Computed values

Crystal & Space group & Theory & Result & lab value \\
\hline
FeVO4 & Pnc2 & hybrid DFT (HSE06) & calculated smallest direct band-gap energy Eg,dir 3.03 eV & FeVO4 (P-1): optical gap = 2.1 eV \\
AgO₄SbZn & I-4 & MACE-MPA-0 (machine-learned potential) & shear modulus (VRH average) 15.72 GPa; Young's modulus (Voigt–Reuss–Hill average) 42.11 GPa; elastic modulus C11 66.17 GPa; elastic modulus C12 40.83 GPa; elastic modulus C13 34.04 GPa; elastic modulus C33 50.12 GPa & - \\
CsO₃Sb & C2/m & PBE0 & magnetic moment per atom 0.00 μB per atom & - \\
Pm-3m ZrRu(111) on R3m Sb2TeSe2(0001) & - & r2SCAN+rVV10 & shortest interatomic distance across the interface 2.70 Å & - \\